First-principles data

According to r²SCAN, Ba₂WMoO₈ (space group I-4, tetragonal) (temperature: 600 K) has a median heat-carrier MFP of 9.0 nm, a median phonon group velocity (heat-carrying modes) of 2.0 km s⁻¹ and a median τ of heat-carrying phonons of 3.6 ps.

According to PBEsol, ScNbO4 (space group C2/m) has a CBM effective mass of 1.00 m_0.

At the r²SCAN level, a (110)-oriented surface of HfVMo (space group Imma, orthorhombic) shows a surface energy γ of 2.68 J/m2.

At the r2SCAN+rVV10 level, tetragonal HfO₂(001) covered by Ag₃Sn(001), lattice match 3 shows a d_min (film–substrate) of 2.35 Å and an interface dipole barrier of -0.0679 eV.